Calculated properties

Task: estimate the r²SCAN result for the (120) surface of Tl2Cu2GeTe4 (Fmm2).
Answer: surface energy 0.23 J/m²